Computed values

formula	symmetry	system	functional	remark	result
TiWB4	Immm	-	r2SCAN	-	reflectivity at 450 nm 61 %; reflectivity at 550 nm 69 %; reflectivity at 633 nm 71 %; reflectivity at 650 nm 70 %
At4TeTl2	I4/mmm	-	r²SCAN+rVV10	-	electron eff. mass (ab plane) 0.21 m₀; electron effective mass m_e* along the c direction 3.1 m₀
InMg2N4Sb	Pmn21	-	Boltzmann equation in the hybrid HSE06	-	coherence fraction κ_C/κ_L at room temperature (HSE06, BTE) 0.22 %; ratio of maximum to minimum directional lattice thermal conductivity at room temperature from the Boltzmann transport equation with HSE06 1.60; lowest directional lattice thermal conductivity at room temperature from the Boltzmann transport equation with HSE06 39.13 W/(m·K); mean relative phonon linewidth at room temperature (HSE06) 0.4 %; average lattice thermal conductivity at room temperature (HSE06) 50.53 W/(m·K)
YNi4Al8	I4/mmm	(100) surface, ending in Al over Al and 4 Ni	r2SCAN	-	workfunction 4.48 eV
Ni12AlAs3	P4/mmm	-	SevenNet-0 (machine-learned potential)	without LO-TO splitting	highest phonon wavenumber at q = 0 (without LO–TO splitting) 235 cm^-1
Au2Zn6Zr	C2/m	-	r2SCAN	-	second-order elastic constant C11 190 GPa; second-order elastic constant C12 88.1 GPa; second-order elastic constant C13 84.5 GPa; second-order elastic constant C22 141 GPa; second-order elastic constant C23 63.4 GPa; second-order elastic constant C33 136 GPa
FeO8Pt3	P63mc	at 600 K	r2SCAN	-	κ_L ∥ a (within one 100 nm grain) 6.7 W/(m·K); phonon thermal conductivity in the b direction inside one 100 nm grain 6.7 W/(m·K); intragranular κ_lat along the c axis (grain size 100 nm) 2.3 W/(m·K)
Er5Mg24	I-43m	-	r2SCAN	-	distance between nearest magnesium atoms 2.86 Å; Er–Mg nearest-neighbor distance 3.21 Å
Co3In6Te(110)	I4/mmm	-	r2SCAN	perhaps lowered by a distortion	surface energy γ 0.74 J/m2
Y3BiO3	C2/m	O on Bi's site, in the growth that favours it most	r²SCAN with HSE06 band edges	-	formation energy for E_F in the middle of the band gap 1.11 eV
Pt5P2	C2/c	-	r2SCAN	-	product of resistivity and electron mean free path along the least favourable axis 23.6 ×10⁻¹⁶ Ω m²
CoGeNi3Pb	P3m1	-	LDA	-	DOS near E_F (about ±0.2 eV) 0.868 states/eV per atom; maximum site-projected spin moment 0.000 μB